Simulation summary

r2SCAN predicts that tetragonal Cd2 Mg1 Pd2 [I4/mmm] has a formation energy per atom of -0.47 eV/atom.
r2SCAN gives hexagonal Ga3 Gd1 Pd2 [P6/mmm] a formation energy per atom of -0.77 eV/atom.
r2SCAN predicts that MoP [P63/mmc] has a formation energy per atom of -0.65 eV/atom.
LDA gives a freestanding sheet of trigonal Hf1 O2 [P-3m1] (1-layer slab) a formation energy per atom of -3.56 eV/atom.
r2SCAN+U predicts that trigonal Co1 Mn1 O2 [P3m1] has a formation energy per atom of -1.59 eV/atom.
r2SCAN predicts that CaNi [Cmcm] has a formation energy per atom of -0.07 eV/atom.
r2SCAN predicts that rhombohedral I1 O6 Ru1 [R-3] has a formation energy per atom of -0.44 eV/atom.
r2SCAN gives monoclinic O6 Rb1 Te2 Y1 [P21/c] a formation energy per atom of -2.01 eV/atom.
PBE predicts that KBiP2S6 [P21] has a formation energy per atom of -0.53 eV/atom.
r2SCAN gives monoclinic GaAlO3 a formation energy per atom of -2.70 eV/atom.
r2SCAN gives tetragonal Co4 Fe1 Ge2 Ti1 [P4/mmm] a formation energy per atom of -0.34 eV/atom.
PET-OMat-S (machine-learned potential) predicts that hexagonal Mo1 N4 Nb3 [P-6m2] has a formation energy per atom of -0.84 eV/atom.
r2SCAN+U+rVV10 predicts that rhombohedral LiMnPO4·6H2O [R3] has a formation energy per atom of -1.46 eV/atom.
r2SCAN+rVV10 gives monoclinic Al1 B1 H8 Mg1 [P2] a formation energy per atom of -0.07 eV/atom.
r2SCAN gives SrCaAuN [Cmcm] a formation energy per atom of -0.87 eV/atom.
r2SCAN+rVV10 gives orthorhombic Cd2 S4 Sn1 [Imma] a formation energy per atom of -0.65 eV/atom.
r2SCAN gives orthorhombic Pt1 S1 Sb1 [Pca21] a formation energy per atom of -0.45 eV/atom.
r2SCAN predicts that SrCaNCl [R3m] has a formation energy per atom of -1.74 eV/atom.
r2SCAN+U gives monoclinic Cs1 Li1 Mo1 O4 [Pc] a formation energy per atom of -2.18 eV/atom.
r2SCAN+rVV10 predicts that CsInSi2S6 [I4/mcm] has a formation energy per atom of -0.56 eV/atom.
r2SCAN gives tetragonal Ni1 Pt2 Sn3 Zn3 [I-4m2] a formation energy per atom of -0.38 eV/atom.
MACE-MPA-0 (machine-learned potential) predicts that cubic Al6 Ca1 [Pm-3m] has a formation energy per atom of 0.55 eV/atom.
PBE predicts that cubic Ga1 Ir1 Nb1 [F-43m] has a formation energy per atom of -0.41 eV/atom.
r2SCAN gives GdGaAl [Pnma] a formation energy per atom of -0.64 eV/atom.